| Crystal | Symmetry | Method | Formation enthalpy [eV atom⁻¹] |
|---|---|---|---|
| tetragonal zircon BiVO4 | I41/amd | GGA-PBEsol | -2.0 |